HSE06 run on GaO3Rh (C2/m) finished: computed direct gap Eg^dir = 3.10 eV, ρ = 6.70 g/cc, energy relative to competing phases = 18 meV atom⁻¹
HSE06 run on Cl2OSi (P-1) finished: computed direct gap Eg^dir = 7.22 eV, computed band-gap energy (incl. SOC) = 7.14 eV
r²SCAN+rVV10 run on Ge3Se4 (C2/m) finished: computed direct gap Eg^dir = 0.77 eV
r²SCAN+U run on O12S3V2 (C2/c) finished: computed direct gap Eg^dir = 1.28 eV